Computed values

* RhTeBr in P3m1, sheet, 3 layers: PET-OMat-S+D3(BJ) (machine-learned potential) cleavage energy Ecl 0.42 J m⁻²